In experiments on bulk CaCl2 (Pnnm), the band gap is 10.5 eV (single crystal, XPS and quantum yield). At the r²SCAN level, the (311) surface plane of CaCl2 (calcium chloride) (Fm-3m, #225) (10.0 Å film) shows a computed min. direct gap of 5.834 eV.
At the HSE06@PBE level, antifluorite Na2Se (Fm-3m) (+2% biaxial strain in the (001) plane) shows a computed min. direct gap of 2.806 eV.